We ran r2SCAN+rVV10 on Tl$_6$MgBr$_8$ (Fm$\bar{3}$m, #225) and found that its energy spacing of the two uppermost valence bands is 0.00 eV.
We ran r2SCAN+U on Mn$_2$ScO$_4$ (Imma, #74) and found that its electron effective mass is 2.00 m₀.
When copper(II) metasilicate (CuSiO$_3$) (Pmma, #51) (-0.5% (001) biaxial strain) is calculated with r2SCAN+D3(BJ) (remark: not the ground state), the wavenumber of the lowest-lying optical phonon at the Brillouin zone centre (negative if imaginary) is 45.89 1/cm.
We ran PET-OMat-S (machine-learned potential) on Vac$_{\mathrm{Co}}^{×}$ (8-fold site) in Fe$_3$Co$_2$Ga$_3$ (R3m, #160) (48-atom supercell, referenced to the pure elements) and found that its formation enthalpy is 0.95 eV.
In experiments on Na2In2SiS6 (Cc), the band gap is 3.27 eV (monoclinic). When Na$_2$In$_2$SiS$_6$ (Cc, #9) is calculated with B3LYP, the calculated E$_g$ is 3.57 eV.
When Nd$_2$CuRuO$_6$ (P2$_1$/c, #14) is calculated with r2SCAN meta-GGA, the atomic volume is 12.2 A^3/atom.
We ran r2SCAN meta-GGA on MgAl2GeN4 (I-42m) (at 600 K) and found that its κ$_L$,a is 40 W m⁻¹ K⁻¹, its lattice thermal conductivity κ$_l$ in the b direction is 40 W m⁻¹ K⁻¹ and its c-axis lattice thermal conductivity is 39 W m⁻¹ K⁻¹.
When the (001) facet of Ni$_{12}$Pt$_{12}$Si$_{22}$BAs (P1, #1) (slab: large) is calculated with r2SCAN meta-GGA, the energy of adsorption of H$_2$O (r²SCAN meta-GGA) is -0.64 eV, the energy of adsorption of NH$_3$ (r²SCAN meta-GGA) is -1.24 eV and the H$_2$O adsorption energy minus NH$_3$ adsorption energy with the r2SCAN meta-GGA functional is 0.59 eV.